DFT results

## Al17P18H3 in Cm
DFT (r2SCAN) results
unit cell volume (Z = 2): 1495 Å³
volume per atom: 19.67 Å³